Computed values

Task: estimate the PBEsol result for rock salt LuBi.
Answer: unit cell volume (Z = 4) 230.4 Å³

Task: estimate the MACE-MPA-0 (machine-learned potential) result for AlSnSeS (Ima2).
Answer: volume of the conventional unit cell 402.8 Å³ and number of formula units Z 4

Task: estimate the MS-PBEl result for CaMgLa4Se6 (P2/m).
Answer: volume of the conventional unit cell 325.2 Å³ and number of formula units Z 1

Task: estimate the r2SCAN+rVV10 result for KLuPo2 (R-3m).
Answer: cell volume (hexagonal axes) 433.7 Å³, number of atoms in the cell 12 and volume per atom 36.14 Å³

Task: estimate the r2SCAN result for PaMn2 (Cmcm).
Answer: volume of the unit cell (24 atoms) 421.2 Å³ and volume per atom 17.55 Å³

Q: What does r2SCAN+rVV10 give for SrAgBr2Cl (P2_1/m)?
A: The unit cell volume (10 atoms) is 284.5 Å³.

Task: estimate the MACE-MPA-0 (machine-learned potential) result for Pd4Cd5 (I4/mmm).
Answer: conventional cell volume 326.7 Å³ and number of atoms in the cell 18

Task: estimate the PBEsol result for InGa4P5 (I-4).
Answer: cell volume V (20 atoms) 421.2 Å³

Task: estimate the r2SCAN result for Co4HfZrSi4 (Cmmm).
Answer: cell volume V (20 atoms) 263.1 Å³

Q: What does PBE give for HgZnO2 (P3m1)?
A: The unit cell volume is 179.4 Å³, the number of formula units Z is 3 and the volume per atom is 14.95 Å³.

Task: estimate the r2SCAN+rVV10 result for Hf2CO2 (P-1).
Answer: volume of the unit cell (Z = 16) 974.4 Å³

Q: What does MACE-MPA-0 (machine-learned potential) give for In2AlP3 (P3m1)?
A: The unit cell volume is 147.2 Å³, the number of atoms in the cell is 6 and the volume per atom is 24.53 Å³.

Task: estimate the PBEsol result for Pd2Ga2Ge (P-3m1).
Answer: conventional cell volume 81.53 Å³ and number of atoms in the cell 5

Task: estimate the PW91 result for L12 Pd3Fe (Pm-3m).
Answer: volume of the conventional unit cell (4 atoms) 58.88 Å³

Task: estimate the LDA result for romarchite (SnO).
Answer: cell volume 67.79 Å³ and number of atoms in the cell 4

Q: What does PBEsol give for In4PSb2As (Pm)?
A: The volume of the unit cell is 244.0 Å³ and the number of atoms in the cell is 8.

Task: estimate the SevenNet-l3i5 (machine-learned potential) result for RhCo2 (P-3m1).
Answer: unit cell volume 72.26 Å³ and number of formula units Z 2

Task: estimate the r2SCAN result for Y4InC2S (P-6m2).
Answer: unit cell volume 169.7 Å³ and number of atoms in the cell 8

Q: What does r2SCAN give for Ti6C2O (C2/m)?
A: The unit-cell volume (Z = 4) is 469.1 Å³.

Task: estimate the r2SCAN result for MoFe3Si2 (P4/mmm).
Answer: unit cell volume (6 atoms) 66.16 Å³ and volume per atom 11.03 Å³

Task: estimate the MACE-MPA-0 (machine-learned potential) result for Ta2O5 (Pmmn).
Answer: volume of the conventional unit cell 198.8 Å³ and number of atoms in the cell 14

Q: What does r2SCAN give for Sn(NH3)2Br2 (C2)?
A: The unit-cell volume (Z = 2) is 348.7 Å³.

Task: estimate the SevenNet-0 (machine-learned potential) result for Zr2Rh2AsP (P-4m2).
Answer: cell volume 111.7 Å³, number of formula units Z 1 and volume per atom 18.61 Å³

Q: What does TPSS give for AlB5N6 (P3m1)?
A: The cell volume V (Z = 1) is 80.43 Å³.

Q: What does r2SCAN give for LiPd2F5 (I4_1/amd)?
A: The unit-cell volume is 479.7 Å³ and the number of formula units Z is 4.

Q: What does r2SCAN give for K2LuAlO4 (P2/m)?
A: The volume of the conventional unit cell is 106.1 Å³ and the number of atoms in the cell is 8.

Q: What does r2SCAN+rVV10 give for LiCa2ScSe4 (Cmmm)?
A: The unit cell volume (Z = 2) is 377.6 Å³.

Q: What does PBE+D2 give for CuPt-ordered In2AsSb (R3m)?
A: The cell volume V (hexagonal axes, 12 atoms) is 371.5 Å³.

Task: estimate the r2SCAN result for B2 DyMg.
Answer: conventional cell volume (2 atoms) 54.36 Å³

Task: estimate the AM05 result for cuprite Cu2O.
Answer: unit cell volume (Z = 2) 76.06 Å³

Task: estimate the RPBE result for SnZr2CGe2 (I-4m2).
Answer: unit cell volume 298.9 Å³ and number of atoms in the cell 12

Q: What does r2SCANh give for Lu8Bi7SbO32 (C2)?
A: The unit cell volume (96 atoms) is 1189 Å³.